Computed values

1. tetragonal Mg2Zr2Ga in I4/mmm: PBEsol lowest zone-center optical phonon frequency (negative if imaginary) 99.97 cm⁻¹